First-principles data

When NaTlPbO₂ (C2/m) is calculated with r2SCAN+rVV10, the modulus of rigidity (G) is 20 GPa and the elastic modulus (E) is 50 GPa. When Tc₃Rh (Pmmn) is calculated with r²SCAN, the modulus of rigidity (G) is 171 GPa and the elastic modulus (E) is 435 GPa. When Zr3Si2 (P4/mbm) is calculated with r²SCAN, the modulus of rigidity (G) is 95 GPa and the elastic modulus (E) is 232 GPa. We ran r2SCAN+rVV10 on Cs₂PtKr (Fm3̄m) and found that its modulus of rigidity (G) is 9 GPa and its elastic modulus (E) is 24 GPa.